Simulation summary

orthorhombic PdTeSe in Pmn2$_1$ by optB86b-vdW -> unit-cell volume (6 atoms) 139.0 Å³